First-principles data

When Al₂Li₃ [R3̄m, rhombohedral] is calculated with HSE06+D3, the volume is 15 Å³ per atom.

We ran r2SCAN meta-GGA on VSr₅Sb₄ [P1, triclinic] and found that its largest atomic moment is 1.90 μB and its magnetisation is 0.01 T.